First-principles data

crystal  symmetry  functional  result
Ba₃CmSe₇  #44  r2SCAN+rVV10  Cm local moment mCm 6.71 Bohr magnetons
CrMnNi₆ intermetallic  #123  r²SCAN  magnetic moment at the Cr site 2.30 Bohr magnetons; magnetic moment at the Mn site 3.57 Bohr magnetons